{"formula": "trigonal ZrWN₂", "sg": "P3̄m1, trigonal", "xc": "r2SCAN", "unit cell volume [Å³]": 44.20, "number of atoms in the cell": 4, "volume per atom [Å³]": 11.05}
{"formula": "monoclinic VBiO₅", "sg": "C2/c, monoclinic", "xc": "r2SCAN", "unit cell volume [Å³]": 439.6, "number of formula units Z": 4, "volume per atom [Å³]": 15.70}
{"formula": "orthorhombic SbFeO₃", "sg": "Pnma, orthorhombic", "xc": "r2SCAN", "remark": "not the ground state", "unit cell volume [Å³]": 235.3, "number of atoms in the cell": 20}
{"formula": "triclinic VBr₃ (vanadium tribromide)", "sg": "P1̄, triclinic", "xc": "r²SCAN+U", "unit cell volume (8 atoms) [Å³]": 235.4, "volume per atom [Å³]": 29.42}
{"formula": "orthorhombic SnSi₃C₂Ge₂", "sg": "Pmm2, orthorhombic", "xc": "PBEsol", "unit cell volume [Å³]": 130.7, "number of atoms in the cell": 8}
{"formula": "Li4NH", "sg": "I41/a", "xc": "PBEsol", "unit cell volume [Å³]": 227.3, "number of atoms in the cell": 24}
{"formula": "orthorhombic Mg₆CoNi₂", "sg": "C222, orthorhombic", "xc": "PBE", "unit cell volume [Å³]": 619.2, "number of atoms in the cell": 36, "volume per atom [Å³]": 17.20}
{"formula": "monoclinic RbGeH₃ (rubidium germyl)", "sg": "P2₁/m, monoclinic", "xc": "HISS", "unit cell volume [Å³]": 190.0, "number of formula units Z": 2}
{"formula": "YScPd", "sg": "Pnma", "xc": "PBEsol", "unit cell volume [Å³]": 264.7, "number of atoms in the cell": 12, "volume per atom [Å³]": 22.06}
{"formula": "cubic K₂LiYF₆", "sg": "Fm3̄m, cubic", "xc": "HSE06", "unit cell volume (40 atoms) [Å³]": 604.0}
{"formula": "hexagonal Hf₄AuAsO₂", "sg": "P6̄m2, hexagonal", "xc": "PBEsol", "unit cell volume (8 atoms) [Å³]": 123.0}
{"formula": "zinc-blende hafnium(IV) carbide", "xc": "PBEsol", "remark": "doubtful", "unit cell volume (Z = 4) [Å³]": 126.3}
{"formula": "trigonal MgCd₂Zn₅Se₈", "sg": "P3m1, trigonal", "xc": "r2SCAN", "unit cell volume [Å³]": 394.3, "number of atoms in the cell": 16}
{"formula": "monoclinic Sn₂PtS₄Se₂", "sg": "Cm, monoclinic", "xc": "r²SCAN+D3(BJ)", "unit cell volume [Å³]": 408.0, "number of atoms in the cell": 18}
{"formula": "monoclinic Ag₃Au₃In", "sg": "Cm, monoclinic", "xc": "r2SCAN", "unit cell volume [Å³]": 252.8, "number of formula units Z": 2}
{"formula": "orthorhombic Cs₂Pt₃US₆", "sg": "Fmmm, orthorhombic", "xc": "r²SCAN+rVV10", "unit cell volume (96 atoms) [Å³]": 2492, "volume per atom [Å³]": 25.96}
{"formula": "rhombohedral BeCd₆S₇", "sg": "R3m, rhombohedral", "xc": "PET-OMat-S (machine-learned potential)", "unit cell volume (hexagonal axes) [Å³]": 1028, "number of atoms in the cell": 42, "volume per atom [Å³]": 24.47}
{"formula": "tetragonal strontium titanium trioxide", "sg": "I4/mcm, tetragonal", "xc": "SevenNet-l3i5+D3(BJ) (machine-learned potential)", "unit cell volume (20 atoms) [Å³]": 239.9}
{"formula": "orthorhombic Cs₂HgFBr₃", "sg": "Immm, orthorhombic", "xc": "LDA", "unit cell volume (Z = 2) [Å³]": 448.5}
{"formula": "cubic ScMgIr₂", "sg": "Fm3̄m, cubic", "xc": "r2SCAN", "unit cell volume (Z = 4) [Å³]": 250.6}
{"formula": "tetragonal Be₂SSe", "sg": "P4̄m2, tetragonal", "xc": "r2SCAN", "unit cell volume [Å³]": 63.26, "number of atoms in the cell": 4, "volume per atom [Å³]": 15.82}
{"formula": "tetragonal RhPb₂", "sg": "I4/mcm, tetragonal", "xc": "HISS", "unit cell volume (Z = 4) [Å³]": 258.1}
{"formula": "orthorhombic InAl₂PAs₂", "sg": "Imm2, orthorhombic", "xc": "MS1", "unit cell volume (Z = 2) [Å³]": 287.7}
{"formula": "RbLi3O2", "sg": "C2/m", "xc": "r2SCAN", "unit cell volume [Å³]": 285.6, "number of formula units Z": 4}
{"formula": "monoclinic NaEr(PO₄)F", "sg": "C2/m, monoclinic", "xc": "r2SCAN", "unit cell volume [Å³]": 375.4, "number of formula units Z": 4, "volume per atom [Å³]": 11.73}
{"formula": "trigonal CdZnTe₂", "sg": "P3m1, trigonal", "xc": "Stillinger-Weber (force field)", "unit cell volume [Å³]": 124.1, "number of atoms in the cell": 4}
{"formula": "monoclinic CuAgIn₂Te₄", "sg": "Pm, monoclinic", "xc": "PBEsol", "unit cell volume (8 atoms) [Å³]": 249.4}
{"formula": "PtPdSi", "sg": "F-43m", "xc": "MS-PBEl", "unit cell volume [Å³]": 182.2, "number of formula units Z": 4, "volume per atom [Å³]": 15.19}
{"formula": "monoclinic Ga₄Zr₃Sn₄O₂₀", "sg": "C2/m, monoclinic", "xc": "r2SCAN", "unit cell volume [Å³]": 752.7, "number of atoms in the cell": 62}
{"formula": "Pu4SeS3", "sg": "Pm-3m", "xc": "MACE-MPA-0 (machine-learned potential)", "unit cell volume [Å³]": 182.3, "number of formula units Z": 1}
{"formula": "trigonal Mn₂CoNi₉", "sg": "P3̄m1, trigonal", "xc": "r2SCAN", "unit cell volume (12 atoms) [Å³]": 132.0}
{"formula": "rhombohedral SnGe₃O₆", "sg": "R3, rhombohedral", "xc": "SCAN+rVV10", "unit cell volume (hexagonal axes) [Å³]": 422.0, "number of formula units Z": 3, "volume per atom [Å³]": 14.07}